Simulation summary

BaY₂PdO₅ (P4/mbm, no. 127)
functional: HSE06
electronic permittivity: 4.63
refractive index: 2.15
birefringence: 0.104
reflectance below the gap: 0.134
electronic polarisability: 16.3 Å³ per formula unit